Within r2SCAN+rVV10, the Mo(110)–MnP-type IrSi(011) interface (remark: this method failed its lab check) is found to have a work of separation (WoS) of 4.29 J/m^2, an effective work of adhesion min(W_sep, 2γ_metal) of 4.29 J/m^2 and a Young contact angle θY of 74 degrees.

Within r²SCAN, Pd8Cu2Te [C2/m] is found to have a CIE L* of 83, an a* (CIELAB colour) of 0.00, a b* (CIELAB color) of 4 and a C* of 4.

Within r2SCAN+rVV10, SnMo₂Se₅ [P2₁] is found to have a calculated density of 6.46 g cm⁻³, an energy above the convex hull of competing phases of 20 meV atom⁻¹ and a cohesive energy Ec of 4.29 eV atom⁻¹.

Within r2SCAN with HSE06 band edges, the point defect I_O in Ra₂B₅O₉I [Pnn2] (site 4c at 0.06 0.28 0.42) is found to have a ZPL energy for hole capture by the 0 charge state of 3.96 eV, a relaxation energy for hole capture in charge state 0 of 1.82 eV, an average vibrational quantum for hole capture by a center of charge 0 of 73 meV, a classical hole capture barrier from the configuration coordinate diagram (initial charge 0) of 0.63 eV, a vertical emission energy for radiative hole capture by the 0 state of 2.14 eV and an emission linewidth at 300 K for hole capture by the 0 charge state of 0.91 eV.